Q: What does DFT (PBEsol) give for In2Cu (space group Fm-3m)?
A: The unit cell volume (12 atoms) is 245.6 Å³.

Q: What does r2SCAN meta-GGA give for LiTiPt2 (space group Fm-3m)?
A: The unit cell volume (Z = 4) is 229.0 Å³.

Q: What does SevenNet-0 (machine-learned potential) give for Sb (space group Fm-3m)?
A: The unit cell volume (4 atoms) is 110.2 Å³ and the volume per atom is 27.55 Å³.

Task: estimate the HSE06 hybrid DFT result for Fe5Hg (space group Cmmm).
Answer: unit cell volume (12 atoms) 168.5 Å³

Q: What does DFT (PBEsol) give for Au2HgGeTe4 (space group I-42m)?
A: The unit cell volume is 495.7 Å³, the number of atoms in the cell is 16 and the volume per atom is 30.98 Å³.

Task: estimate the DFT-LDA result for AlB2-type niobium diboride.
Answer: unit cell volume 26.82 Å³ and number of atoms in the cell 3

Task: estimate the rigid-ion Morse (force field) result for MgZnO2 (space group C2/m).
Answer: unit cell volume 148.6 Å³ and number of formula units Z 4

Task: estimate the r2SCAN meta-GGA result for PbAs2O4 (space group P21/c).
Answer: unit cell volume (Z = 4) 488.3 Å³ and volume per atom 17.44 Å³

Q: What does PET-OMAD-S (machine-learned potential) give for iridium (space group I4/mmm)?
A: The unit cell volume (2 atoms) is 28.94 Å³ and the volume per atom is 14.47 Å³.

Q: What does r2SCAN+rVV10 give for Ba2Nd2Mg2H (space group I-4)?
A: The unit cell volume (28 atoms) is 946.1 Å³ and the volume per atom is 33.79 Å³.

Task: estimate the PET-MAD-S 1.6 (machine-learned potential) result for TaSi (space group P213).
Answer: unit cell volume 122.5 Å³ and number of formula units Z 4

Task: estimate the r2SCAN meta-GGA result for Hf3TaFe7Be (space group P3m1).
Answer: unit cell volume (Z = 1) 166.1 Å³

Task: estimate the r2SCAN+rVV10 result for RbCuBr2 (space group I4/mcm).
Answer: unit cell volume 508.0 Å³, number of atoms in the cell 16 and volume per atom 31.75 Å³

Task: estimate the PET-OMat-S (machine-learned potential) result for Cs2TlGaSe6 (space group Cm).
Answer: unit cell volume 730.8 Å³, number of atoms in the cell 20 and volume per atom 36.54 Å³

Q: What does PBE+D3(BJ) give for BiSbS3 (space group Cm)?
A: The unit cell volume is 484.0 Å³ and the number of formula units Z is 4.

Task: estimate the DFT (PBEsol) result for tin (space group P63/mmc).
Answer: unit cell volume 278.8 Å³ and number of atoms in the cell 8

Task: estimate the r2SCAN+rVV10 result for BaY2Mo2O3N4 (space group I4/mmm).
Answer: unit cell volume 311.5 Å³ and number of atoms in the cell 24

Q: What does r2SCAN+rVV10 give for TiAg (space group P4/nmm)?
A: The unit cell volume (4 atoms) is 66.57 Å³.

Task: estimate the HSE06 hybrid DFT result for Mn2Fe4GeGa (space group Amm2) (remark: doubtful).
Answer: unit cell volume (Z = 2) 224.3 Å³

Task: estimate the DFT (PBEsol) result for TiTa2Nb2 (space group I4/mmm).
Answer: unit cell volume 173.3 Å³ and number of formula units Z 2

Q: What does SevenNet-l3i5 (machine-learned potential) give for Mg2Hg2S3Te (space group Pmmm)?
A: The unit cell volume is 179.4 Å³, the number of atoms in the cell is 8 and the volume per atom is 22.42 Å³.

Task: estimate the PET-OMat-S (machine-learned potential) result for Au3Ag2In (space group P-6m2).
Answer: unit cell volume 113.1 Å³, number of atoms in the cell 6 and volume per atom 18.86 Å³

Task: estimate the vdW-DF2 result for paraelectric antimony sulfoiodide.
Answer: unit cell volume (Z = 4) 421.3 Å³

Q: What does r2SCAN+rVV10 give for RhNbF8 (space group P2221)?
A: The unit cell volume (Z = 4) is 491.6 Å³.

Q: What does AM05 give for HfMoGaC (space group P-3m1)?
A: The unit cell volume is 114.6 Å³ and the number of atoms in the cell is 8.

Task: estimate the r2SCAN meta-GGA result for fcc aluminum.
Answer: unit cell volume 63.70 Å³ and number of atoms in the cell 4

Q: What does HSEsol give for Ru2Rh (space group P-6m2)?
A: The unit cell volume is 78.12 Å³ and the number of formula units Z is 2.

Task: estimate the r2SCAN meta-GGA result for Pd7Au4Cd (space group P-1).
Answer: unit cell volume (Z = 1) 192.8 Å³

Task: estimate the r2SCAN+rVV10 result for rubidium germanium iodide (space group Pna21).
Answer: unit cell volume 813.0 Å³, number of atoms in the cell 20 and volume per atom 40.65 Å³

Task: estimate the EAM (force field) result for Ti5Co4Ag (space group P4/mmm) (remark: doubtful: it relaxed to a cell whose proportions differ from the given one's by over 8%).
Answer: unit cell volume 149.1 Å³, number of formula units Z 1 and volume per atom 14.91 Å³

Task: estimate the r2SCAN meta-GGA result for BaGaTaO5 (space group C2/c).
Answer: unit cell volume (Z = 4) 462.6 Å³ and volume per atom 14.46 Å³

Q: What does HSE12 give for NaCl-type tin telluride?
A: The unit cell volume is 255.2 Å³ and the number of atoms in the cell is 8.